We ran r2SCAN+rVV10 on AgInSnTe<sub>4</sub> (space group I-4) and found that its maximum phonon frequency is 195 cm^-1, its frequency of the highest longitudinal optical (LO) mode at the Γ point is 195 cm^-1, its average phonon frequency is 103 cm^-1, its Debye characteristic temperature from the first moment of the phonon spectrum is 198 K, its maximum phonon gap is 12 cm^-1 and its zero-point energy correction is 19.2 meV per atom.